[r2SCAN shifted to the HSE06 gap] Rb2EuGaSi4O12 [C2/c]: RI at 589 nm (vibration direction 5° from a) = 1.54, index of refraction for b-polarized light (589 nm) = 1.55, refractive index n for 589 nm light polarised almost normal to the a–b plane = 1.57
[r2SCAN+U shifted to the HSE06 gap] MgMn2O4 [I41/a]: ordinary refractive index at 589 nm = 2.08, refractive index along the c axis at 589 nm = 2.34